BaBiBS₄ [C2/m] / r2SCAN (remark: has imaginary modes) / electronic permittivity 5.82 / refractive index 2.41 / birefringence 0.602 / reflectance below the gap 0.171 / electronic polarisability 26.3 Å³ per formula unit / highest polar longitudinal frequency 916 cm-1
CsNaTiO₃ [Cmcm] / HSE06 / electronic permittivity 3.27 / refractive index 1.81 / birefringence 0.182 / reflectance below the gap 0.083 / electronic polarisability 9.75 Å³ per formula unit
BaV₈O₁₆ [P1̄] / PBEsol+U / electronic permittivity 10.5 / ionic permittivity 40.1 / refractive index 3.25 / birefringence 0.521 / reflectance below the gap 0.280 / electronic polarisability 52.3 Å³ per formula unit
Ca₂(CN₂)F₂ [P3̄m1] / r2SCAN / electronic permittivity 2.64 / ionic permittivity 4.50 / refractive index 1.62 / birefringence 0.194 / reflectance below the gap 0.057 / electronic polarisability 8.34 Å³ per formula unit